When Mg<sub>3</sub>Cr<sub>3</sub>O<sub>8</sub> (R-3m) is calculated with r2SCAN+U, the volume of the unit cell (hexagonal axes) is 434.3 Å³ and the number of atoms in the cell is 42.
When YBO3 (Pnma) is calculated with r²SCAN, the unit-cell volume (20 atoms) is 240.0 Å³ and the volume per atom is 12.00 Å³.
When CaOBr (C2/m) is calculated with r²SCAN (remark: doubtful: two programs disagree under PBEsol), the unit-cell volume (Z = 4) is 269.0 Å³.
When Sc4Pt2PdNi (R-3m) is calculated with GGA-PBEsol, the cell volume V (hexagonal axes, 24 atoms) is 404.9 Å³.